Within r²SCAN and HSE06, Gd5Y11O24 (P1) (remark: signs depend on the cell's orientation) is found to have a piezoelectric charge coefficient d11 of 0.0 pC/N, a piezoelectric charge coefficient d12 of 0.0 pC/N, a piezoelectric charge coefficient d13 of 0.0 pC/N, a piezoelectric charge coefficient d14 of 0.0 pC/N, a piezoelectric charge coefficient d15 of 0.0 pC/N and a piezoelectric charge coefficient d16 of -0.1 pC/N.